DFT results

formula	symmetry	functional	resistivity times mean free path along worst axis [×10⁻¹⁶ Ω m²]
CoIrGe4	P4/mmm, no. 123	r²SCAN	15.7